DFT results

Formula & Symmetry & Method & Result \\
\hline
tetragonal Ta$_3$Nb$_4$Mn & P4/mmm & DFT (r2SCAN) & Bader volume averaged over Ta sites 18.6 Å^3; Bader volume averaged over Nb sites 17.1 Å^3; Bader volume averaged over Mn sites 15.4 Å^3 \\
trigonal Zr$_6$N & P$\bar{3}$1m & DFT (r2SCAN) & Bader volume averaged over Zr sites 22.2 Å^3; Bader volume averaged over N sites 11.9 Å^3 \\
monoclinic Ba$_3$PtAu & C2/m & DFT (r2SCAN) & Bader volume averaged over Ba sites 31.1 Å^3; Bader volume averaged over Pt sites 41.3 Å^3; Bader volume averaged over Au sites 43.2 Å^3 \\
hexagonal Cu$_3$Zn$_4$ & P6$_3$/m & DFT (r2SCAN) & Bader volume averaged over Cu sites 12.6 Å^3; Bader volume averaged over Zn sites 12.7 Å^3 \\
Pd2AgZn3 & P4/mmm & DFT (r2SCAN) & Bader volume averaged over Pd sites 16.8 Å^3; Bader volume averaged over Ag sites 17.7 Å^3; Bader volume averaged over Zn sites 11.9 Å^3 \\
monoclinic Ba$_2$Fe$_2$As$_2$N & C2/m & DFT (r2SCAN) & Bader volume averaged over Ba sites 26.2 Å^3; Bader volume averaged over Fe sites 13.3 Å^3; Bader volume averaged over As sites 30.4 Å^3; Bader volume averaged over N sites 15.2 Å^3 \\
Ag8Ga2Sn & Imm2 & DFT (r2SCAN) & Bader volume averaged over Ag sites 18.2 Å^3; Bader volume averaged over Ga sites 16.1 Å^3; Bader volume averaged over Sn sites 21.2 Å^3 \\
monoclinic BiMgCrO$_5$ & P2$_1$/c & r²SCAN+U & Bader volume averaged over Bi sites 20.1 Å^3; Bader volume averaged over Mg sites 4.8 Å^3; Bader volume averaged over Cr sites 7.7 Å^3; Bader volume averaged over O sites 15.6 Å^3 \\
monoclinic CaBiO$_2$F & P2$_1$/m & DFT (r2SCAN) & Bader volume averaged over Ca sites 12.3 Å^3; Bader volume averaged over Bi sites 23.3 Å^3; Bader volume averaged over O sites 15.4 Å^3; Bader volume averaged over F sites 17.8 Å^3 \\
La3CuGa3 & C2/m & DFT (r2SCAN) & Bader volume averaged over La sites 25.5 Å^3; Bader volume averaged over Cu sites 20.2 Å^3; Bader volume averaged over Ga sites 26.8 Å^3 \\
cubic Ce$_3$Pd$_3$Bi$_4$ & I$\bar{4}$3d & r²SCAN+rVV10 & Bader volume averaged over Ce sites 21.7 Å^3; Bader volume averaged over Pd sites 21.8 Å^3; Bader volume averaged over Bi sites 30.6 Å^3 \\
orthorhombic Sr$_2$Pd$_2$In & Immm & DFT (r2SCAN) & Bader volume averaged over Sr sites 20.6 Å^3; Bader volume averaged over Pd sites 28.9 Å^3; Bader volume averaged over In sites 30.2 Å^3 \\